[PET-OMAD-S (machine-learned potential)] yttrium lutetium osmium silicide YLuOs4Si4 [Cmmm]: unit cell volume = 324.7 Å³, number of formula units Z = 2
[r²SCAN] Fr2K2OBrCl [I4mm]: unit cell volume = 499.9 Å³, number of atoms in the cell = 14, volume per atom = 35.70 Å³
[GGA-PBE] Ag3In4 intermetallic [Amm2]: unit cell volume = 317.5 Å³, number of formula units Z = 2
[GGA-PBEsol] ordered Hf0.25Zr0.75S2 [C2/m]: unit cell volume = 440.6 Å³, number of atoms in the cell = 24, volume per atom = 18.36 Å³
[PET-MAD-S 1.6 (machine-learned potential)] sodium gallium sulfide NaGaS2 [I-42d]: unit cell volume = 364.2 Å³, number of atoms in the cell = 16, volume per atom = 22.76 Å³
[SOGGA11] Hf2CoAl3 intermetallic [Cmmm]: unit cell volume (Z = 2) = 206.7 Å³
[r²SCAN] Nb3Rh2Ir3 intermetallic [Immm]: unit cell volume = 245.0 Å³, number of formula units Z = 2, volume per atom = 15.31 Å³
[GGA-PBEsol] HfV26C27 [Fm-3m]: unit cell volume (Z = 4) = 1912 Å³, volume per atom = 8.850 Å³
[r²SCAN] PdCd2 intermetallic [C2/m]: unit cell volume (Z = 4) = 217.8 Å³
[WC] GaAl2NAs2 [P3m1]: unit cell volume = 112.4 Å³, number of formula units Z = 1
[PBE0] GaN (gallium mononitride): unit cell volume (4 atoms) = 45.44 Å³
[r²SCAN] BaTiS3 (barium titanium trisulfide) [P4mm]: unit cell volume = 113.1 Å³, number of formula units Z = 1, volume per atom = 22.61 Å³
[r²SCAN] Y5IrRhO12 [C2] (remark: doubtful): unit cell volume = 500.2 Å³, number of atoms in the cell = 38
[r²SCAN+rVV10] scandium manganese phosphide ScMn3P3 [Cm]: unit cell volume (Z = 20) = 2103 Å³, volume per atom = 15.02 Å³
[PET-MAD-S 1.6 (machine-learned potential)] rubidium potassium zinc phosphide Rb3KZnP2 [R3m]: unit cell volume (hexagonal axes) = 781.8 Å³, number of atoms in the cell = 21
[PET-OMat-S+D3(BJ) (machine-learned potential)] As2O3 [P31c]: unit cell volume (Z = 4) = 293.7 Å³, volume per atom = 14.68 Å³
[r²SCAN] Sc4SbP2S [Cmmm]: unit cell volume = 320.9 Å³, number of formula units Z = 2
[r²SCAN+D3(BJ)] CI4 (tetraiodomethane) [I-42m]: unit cell volume = 373.7 Å³, number of formula units Z = 2
[PET-OMAD-S+D3(BJ) (machine-learned potential)] AgInTe2 (silver indium ditelluride) [I-42d]: unit cell volume = 510.8 Å³, number of atoms in the cell = 16
[r²SCAN+rVV10] Cu2GaBTe4 [I-4]: unit cell volume (Z = 2) = 385.1 Å³
[r²SCAN+D4] Bi2As2O5S [P-1]: unit cell volume = 340.2 Å³, number of formula units Z = 2
[GGA-PBEsol] La3RhO7 [Cmcm]: unit cell volume (Z = 4) = 616.4 Å³
[r²SCAN] zirconium iron cobalt nitride Zr3FeCo2N [Fd-3m]: unit cell volume (Z = 16) = 1635 Å³
[r²SCAN+rVV10] Sc2Ge2O7 (scandium digermanate) [P21/m]: unit cell volume (Z = 2) = 260.3 Å³
[PET-OMAD-S (machine-learned potential)] RbKAgRhH6 [P3m1]: unit cell volume = 152.4 Å³, number of atoms in the cell = 10, volume per atom = 15.24 Å³
[r²SCAN+D3(BJ)] C24H20Si [P-421c]: unit cell volume (90 atoms) = 850.5 Å³
[SevenNet-l3i5 (machine-learned potential)] V2Cu5Ni [P-4m2]: unit cell volume = 98.07 Å³, number of atoms in the cell = 8
[GGA-PBE] AgBiP2Se6 [R-3]: unit cell volume (hexagonal axes, 60 atoms) = 1787 Å³, volume per atom = 29.78 Å³
[PBE+D3(BJ)] LiAg2Bi [Fm-3m]: unit cell volume = 314.3 Å³, number of formula units Z = 4
[LDA] platinum selenide Pt3Se8 [R-3]: unit cell volume (hexagonal axes, Z = 3) = 629.4 Å³, volume per atom = 19.07 Å³
[r²SCAN] palladium platinum bismuth sulfide Pd4Pt4BiS [I4/mmm]: unit cell volume (Z = 4) = 675.6 Å³, volume per atom = 16.89 Å³
[r²SCAN] scandium nickel phosphide ScNi3P2 [C2/m]: unit cell volume (36 atoms) = 449.3 Å³